Computed values

## Co1 P1 Ti1 (space group Pnma)
a learned potential, harmonic, at constant volume, on a structure that the potential relaxed and DFT didn't results
constant-volume heat capacity CV at 298 K (MLIP, harmonic approximation): 63.3 J/(mol K)